crystal  symmetry  theory  result
OsBr₆F₂  #14  r2SCAN+rVV10  mean Bader charge (Os) 1.62 e; mean Bader charge (Br) -0.07 e; mean Bader charge (F) -0.61 e
Ag₂HgSnTe₂S₂  #5  r2SCAN+rVV10  mean Bader charge (Ag) 0.30 e; mean Bader charge (Hg) 0.35 e; mean Bader charge (Sn) 1.18 e; mean Bader charge (Te) -0.29 e; mean Bader charge (S) -0.78 e
La₂RuGa₁₂  #125  r2SCAN  mean Bader charge (La) 1.41 e; mean Bader charge (Ru) -0.98 e; mean Bader charge (Ga) -0.15 e
CeIr₃Si₂  #74  r2SCAN  mean Bader charge (Ce) 1.65 e; mean Bader charge (Ir) -1.27 e; mean Bader charge (Si) 1.08 e
Mg₃(AsO₄)₂  #14  r2SCAN  mean Bader charge (Mg) 1.77 e; mean Bader charge (As) 2.86 e; mean Bader charge (O) -1.38 e
ZrVGe  #129  r2SCAN  mean Bader charge (Zr) 1.29 e; mean Bader charge (V) 0.53 e; mean Bader charge (Ge) -1.82 e
Ca₂La₂Rh₃  #166  r2SCAN  mean Bader charge (Ca) 1.26 e; mean Bader charge (La) 1.22 e; mean Bader charge (Rh) -1.65 e
Hf3Re2Tl  P4/mmm  r2SCAN  mean Bader charge (Hf) 1.45 e; mean Bader charge (Re) -1.68 e; mean Bader charge (Tl) -0.99 e
LaRh₂Sb  #62  r2SCAN  mean Bader charge (La) 1.52 e; mean Bader charge (Rh) -0.76 e; mean Bader charge (Sb) 0.00 e
VAl₁₀  #227  r2SCAN  mean Bader charge (V) -0.44 e; mean Bader charge (Al) 0.04 e
ZrCoNiIn  #216  r2SCAN  mean Bader charge (Zr) 1.46 e; mean Bader charge (Co) -0.59 e; mean Bader charge (Ni) -0.82 e; mean Bader charge (In) -0.05 e
BaSr₆Mg₂  #12  r2SCAN  mean Bader charge (Ba) 0.82 e; mean Bader charge (Sr) 0.53 e; mean Bader charge (Mg) -2.00 e
Sr₂Pd₆AsTe  #59  r2SCAN  mean Bader charge (Sr) 1.45 e; mean Bader charge (Pd) -0.43 e; mean Bader charge (As) -0.16 e; mean Bader charge (Te) -0.18 e
GaMo₄Te₄Se₄  #216  r2SCAN  mean Bader charge (Ga) 0.63 e; mean Bader charge (Mo) 0.92 e; mean Bader charge (Te) -0.49 e; mean Bader charge (Se) -0.59 e
Rb₂ThTe₃  #12  r2SCAN+rVV10  mean Bader charge (Rb) 0.78 e; mean Bader charge (Th) 2.08 e; mean Bader charge (Te) -1.21 e
Ni₅In₃  #65  r2SCAN  mean Bader charge (Ni) -0.25 e; mean Bader charge (In) 0.42 e
KCaHF2  P4/mmm  r2SCAN  mean Bader charge (K) 0.88 e; mean Bader charge (Ca) 1.60 e; mean Bader charge (H) -0.75 e; mean Bader charge (F) -0.86 e
Pd₄InSi  #62  r2SCAN  mean Bader charge (Pd) -0.39 e; mean Bader charge (In) 0.66 e; mean Bader charge (Si) 0.91 e
C₁₁H₁₀BrNO₂  #4  r2SCAN+rVV10  mean Bader charge (C) 0.29 e; mean Bader charge (H) 0.07 e; mean Bader charge (O) -1.21 e; mean Bader charge (N) -1.28 e; mean Bader charge (Br) -0.19 e
WMo2Se6  P-6m2  r2SCAN+rVV10  mean Bader charge (W) 1.17 e; mean Bader charge (Mo) 1.06 e; mean Bader charge (Se) -0.55 e
BaSrCaFeO₆  #216  r2SCAN+U  mean Bader charge (Ba) 1.58 e; mean Bader charge (Sr) 1.65 e; mean Bader charge (Ca) 1.54 e; mean Bader charge (Fe) 2.03 e; mean Bader charge (O) -1.13 e
Th₂B₂C₃  #58  r2SCAN  mean Bader charge (Th) 2.18 e; mean Bader charge (B) 1.23 e; mean Bader charge (C) -2.27 e
Li₃Sc₂PuTe₆  #12  r2SCAN+rVV10  mean Bader charge (Li) 0.90 e; mean Bader charge (Sc) 1.71 e; mean Bader charge (Pu) 1.58 e; mean Bader charge (Te) -1.28 e
Ni₂RhGa  #119  r2SCAN  mean Bader charge (Ni) 0.03 e; mean Bader charge (Rh) -0.57 e; mean Bader charge (Ga) 0.51 e
Ba4In6Bi7  Im-3m  r2SCAN+rVV10  mean Bader charge (Ba) 1.24 e; mean Bader charge (In) -0.14 e; mean Bader charge (Bi) -0.59 e
EuPaIr₂  #59  r2SCAN  mean Bader charge (Eu) 1.24 e; mean Bader charge (Pa) 1.64 e; mean Bader charge (Ir) -1.44 e
CaAl₂Ge₂  #164  r2SCAN  mean Bader charge (Ca) 1.41 e; mean Bader charge (Al) 1.79 e; mean Bader charge (Ge) -2.50 e
C6H6CeNO8S  P-1  r2SCAN+rVV10  mean Bader charge (N) -0.71 e; mean Bader charge (H) 0.31 e; mean Bader charge (Ce) 2.32 e; mean Bader charge (C) 0.44 e; mean Bader charge (O) -1.27 e; mean Bader charge (S) 4.08 e
Sc2IrCuGa4  Amm2  r2SCAN  mean Bader charge (Sc) 1.58 e; mean Bader charge (Ir) -1.75 e; mean Bader charge (Cu) -0.77 e; mean Bader charge (Ga) -0.16 e
RbBe4P3  P4/mmm  r2SCAN  mean Bader charge (Rb) 0.79 e; mean Bader charge (Be) 1.62 e; mean Bader charge (P) -2.43 e
Ba₆Ag₅  #71  r2SCAN  mean Bader charge (Ba) 1.07 e; mean Bader charge (Ag) -1.28 e
Sr4SnAt4  C2/m  r2SCAN+rVV10  mean Bader charge (Sr) 1.42 e; mean Bader charge (Sn) -2.39 e; mean Bader charge (At) -0.82 e